Calculated properties

hexagonal CuPt (P-6m2); DFT-r2SCAN; unit cell volume (Z = 1): 27.50 Å³
Ba24Ge7O36(CO4) (I-4m2); r²SCANh; unit-cell volume (Z = 2): 2448 Å³
monoclinic Ga₂Te₂S₃ (C2/m); rev-vdW-DF2; unit-cell volume: 358.8 Å³; number of atoms in the cell: 14
Ni6IrZn3 (P21/m); DFT-r2SCAN; cell volume V: 230.6 Å³; number of atoms in the cell: 20
VCu3 (Fm-3m); DFT-HSE06; unit-cell volume: 193.9 Å³; number of atoms in the cell: 16
tetragonal SrAg₂SiTe₄ (I-42m); HSEsol; cell volume: 478.4 Å³; number of atoms in the cell: 16; volume per atom: 29.90 Å³
K2NaSb (F-43m); WC; unit-cell volume (Z = 4): 519.9 Å³
B2 GaRu; PBE+SOC; unit cell volume: 27.80 Å³; number of atoms in the cell: 2
hexagonal Ge₃Si (P6₃mc); DFT-PBE; unit-cell volume: 184.5 Å³; number of atoms in the cell: 8
orthorhombic Nd₃MoO₇ (P2₁2₁2₁); DFT-HSE06; unit cell volume (44 atoms): 627.4 Å³
Sc5Bi4Se (I4/mmm); DFT-r2SCAN; cell volume V: 516.8 Å³; number of atoms in the cell: 20
monoclinic VOF₃ (P2₁/c); r²SCAN+rVV10; conventional cell volume (20 atoms): 235.2 Å³; volume per atom: 11.76 Å³
cubic Cs₂ClBr (Fm-3m); DFT-PBEsol; unit-cell volume (16 atoms): 578.5 Å³
triclinic C₁₄H₁₆Cl₂N₂O₆ (P-1); HSE06+D3 (remark: doubtful: it relaxed to a cell whose proportions differ from the given one's by over 8%); unit-cell volume: 396.0 Å³; number of atoms in the cell: 40
tetragonal AgAuB₂S₄ (I-4); DFT-HSE06; volume of the conventional unit cell (Z = 2): 255.6 Å³; volume per atom: 15.97 Å³
tetragonal IrPtNi₃Al₅ (P4mm); DFT-PBEsol; unit-cell volume: 126.0 Å³; number of atoms in the cell: 10